{"formula": "Ti9C2N4", "sg": "P-3c1, No. 165", "xc": "r2SCAN", "Im ε_inter at ħω = 0.5 eV": 54, "Im ε_inter at ħω = 0.75 eV": 36, "Im ε_inter at ħω = 1 eV": 32, "Im ε_inter at ħω = 1.25 eV": 22, "Im ε_inter at ħω = 1.5 eV": 17, "Im ε_inter at ħω = 2 eV": 19}